Crystal, Symmetry, Method, Remark, Result
Ge1 Mn1 O5 Sn1, C2/c, r²SCAN+U, -, total magnetic moment 0.00 μB per formula unit
FePt2In, P4/mmm, PBEsol+SOC, not the ground state, total spin moment per formula unit 3.30 μB